Computed values

We ran Stillinger-Weber (force field) on ordered HgTe₀.₂₅Se₀.₇₅ (space group P-43m) and found that its cell volume is 235.8 Å³, its number of atoms in the cell is 8 and its volume per atom is 29.48 Å³. We ran DFT-r2SCAN on Eu₃CaMg₂ (space group P4/mmm) and found that its unit-cell volume is 221.2 Å³ and its number of formula units Z is 1. We ran PET-OMat-S (machine-learned potential) on PbSnSeTe (space group P4/mmm) and found that its unit cell volume is 127.4 Å³ and its number of formula units Z is 1. When Ni₃AuBi₈ (space group R-3) is calculated with DFT-r2SCAN, the unit cell volume (hexagonal axes, Z = 3) is 880.6 Å³.